DFT results

Formula, Space group, Functional, Result
AgK5O2S, P4/mmm, r2SCAN+rVV10, Vzz(Ag) -26.1 ×10²¹ V/m²; Ag quadrupolar asymmetry parameter ηQ 0.00; Vzz(O) 8.73 ×10²¹ V/m²; O quadrupolar asymmetry parameter ηQ 0.00; magnitude of CQ(O) 5.40 MHz; frequency of the uppermost O NQR line 1.62 MHz
Ag2I8Np, C2/m, r2SCAN+rVV10, Vzz(Ag) 11.0 ×10²¹ V/m²; Ag quadrupolar asymmetry parameter ηQ 0.14